DFT results

Pb3Ge5 [Amm2, #38], fixed Sn3Ge5 cell
functional: TPSS
electronic density of states near the Fermi level (within about 0.2 eV): 0.166 states/eV per atom

KBrF [I4/mmm]
functional: r2SCAN+rVV10
calculated E_g: 2.2 eV

C10H17NO5S [P-1]
functional: r2SCAN+rVV10
shortest H–N bond length: 1.03 Å
shortest C–H bond length: 1.08 Å
shortest C–O bond length: 1.22 Å
shortest O–S bond length: 1.43 Å
nearest-neighbour C–C distance: 1.49 Å

Ti2PtS4Se2 [P3m1]
functional: HSE06+D3(BJ)
lowest zone-center optical phonon frequency (negative if imaginary): 33.24 cm-1

ordered Mg1.5Zn3.5Au [R-3m, #166]
functional: r²SCAN
ratio of absorption cross-section to particle volume for a small sphere suspended in water at wavelengths of 400 to 700 nm: 9.1 μm²/μm³
ratio of absorption cross-section to particle volume for a small sphere suspended in water at wavelengths of 700 to 1350 nm: 2.2 μm²/μm³

ordered MoS0.5Te1.5 [P3m1, #156], +3% equibiaxial strain in (0001)
functional: rev-vdW-DF2
relative change in the (0001) interplanar spacing: -1.484 %

L10 PdMn [P4/mmm, #123], 600 K
functional: r²SCAN
frequency below which phonons contribute 50% of κ_L: 104 cm-1
frequency below which phonons contribute 90% of κ_L: 177 cm-1

FeSrSbO5 [C2/c, #15]
functional: r2SCAN+U
remark: without LO-TO splitting
highest-frequency Γ mode without LO–TO splitting: 813 cm-1

AuSiAs [C2, #5], 300 K
functional: r²SCAN
intragrain lattice thermal conductivity along a for a grain size of 100 nm: 7.1 W/(m K)
phonon thermal conductivity in the b direction inside one 100 nm grain: 11 W/(m K)
c-axis lattice thermal conductivity of a single 100 nm grain: 12 W/(m K)

ZnAgLaAs2 [P3m1, #156], hole carriers
functional: r2SCAN + SOC
remark: The undoped crystal's own electrons and holes change the coefficient by 10 μV/K or more up to 10¹⁸ per cm³ at 600 K and up to 10¹⁹ at 900 K, and the second set's often at heavier doping and lower temperature too. Those values hang on the gap, and on giving electrons and holes the same relaxation time. r2SCAN usually makes a gap too narrow. HSE06 gives these bands a gap of 0.71 eV
peak τ-scaled power factor σS²/τ at 300 K: 8.6 ×10¹⁰ W/(m K² s)
peak τ-scaled power factor σS²/τ at 600 K: 30 ×10¹⁰ W/(m K² s)
peak τ-scaled power factor σS²/τ at 900 K: 59 ×10¹⁰ W/(m K² s)

Al4NAs2P [I-4]
functional: DFT-LDA
effective mass of electrons: 0.23 m0

VCrO3 [R3c, #161], 600 K
functional: r2SCAN+U
intragrain lattice thermal conductivity along a for a grain size of 100 nm: 8.6 W/(m K)
phonon thermal conductivity in the b direction inside one 100 nm grain: 8.6 W/(m K)
c-axis lattice thermal conductivity of a single 100 nm grain: 9.5 W/(m K)